compound & functional & result \\
\hline
β-Al0.25In0.25Ga1.5O3/β-AlGaO3 heterojunction on β-Ga2O3(010) & a dielectric-dependent hybrid with spin–orbit coupling & electron barrier from the first layer into the second 1.102 eV; calculated first layer's gap 5.016 eV; calculated second layer's gap 6.116 eV \\
MgSe0.125S0.875/Zn0.625Hg0.375Se heterojunction on ZnSe(001) & HSE06 with spin–orbit coupling & electron barrier from the first layer into the second -1.473 eV; hole barrier from the first layer into the second -1.670 eV; calculated first layer's gap 4.234 eV; calculated second layer's gap 1.091 eV \\